Crystal & Symmetry & Method & Result \\
\hline
chalcopyrite magnesium silicon diphosphide & - & DFT-r2SCAN & unit cell volume 332.8 Å³; number of formula units Z 4; volume per atom 20.80 Å³ \\
stannic selenide & P3̄c1, No. 165 & r²SCAN+rVV10 & unit cell volume (42 atoms) 1170 Å³ \\
NaInSiF₆ & P312, No. 149 & DFT-r2SCAN & volume of the unit cell 145.2 Å³; number of atoms in the cell 9; volume per atom 16.14 Å³ \\
Nb11VB12 & Pm & DFT-r2SCAN & cell volume 270.2 Å³; number of atoms in the cell 24; volume per atom 11.26 Å³ \\
α-PbF2 & Pnma & DFT-PBE & unit cell volume (Z = 4) 203.6 Å³ \\
CsLiAs2O6 & P1 & DFT-r2SCAN & unit cell volume 164.6 Å³; number of atoms in the cell 10 \\
PbPdO2 & Imma & DFT-r2SCAN & cell volume 243.5 Å³; number of formula units Z 4 \\
Ta₂SnS₄Se₂ & P3m1, No. 156 & rVV10 & unit cell volume 200.7 Å³; number of formula units Z 1 \\
RuNiSi₂ (ruthenium nickel silicide) & P2₁, No. 4 & PET-OMat-S (machine-learned potential) & cell volume 98.03 Å³; number of atoms in the cell 8; volume per atom 12.25 Å³ \\
cubic Rb₃Bi & - & DFT-r2SCAN & unit cell volume (Z = 4) 729.2 Å³; volume per atom 45.57 Å³ \\
Ni3Sb & Pmmn & DFT-r2SCAN & cell volume V (Z = 2) 100.2 Å³ \\
HfFe6Ge6 & P6/mmm & DFT-r2SCAN & cell volume 179.5 Å³; number of atoms in the cell 13 \\